Q: What does r2SCAN+U give for MoKCs2F6 [Fm-3m, cubic]?
A: The volume is 20 Å³/atom.

Task: estimate the r²SCAN result for LaY2Ag2Al7 [R-3m].
Answer: bulk modulus K 89 GPa

Task: estimate the HSE06+BSE result for SrPbHf2O6 [Imm2].
Answer: index of refraction n at a wavelength of 589 nm accounting for electron-hole attraction 2.415

Q: What does r²SCAN give for In2Li3Na3F12 garnet?
A: The non-SOC r2SCAN band gap is 6.28 eV.